Task: estimate the r2SCAN+rVV10 result for KNpCl₆ (R3̄, no. 148).
Answer: largest spin moment within a sphere 2.15 μB

Task: estimate the r2SCAN result for Ba3Zn2Ga2 (C2/m).
Answer: reflectance (450 nm) 43 %, reflectance (550 nm) 48 %, reflectance (633 nm) 55 % and reflectance (650 nm) 56 %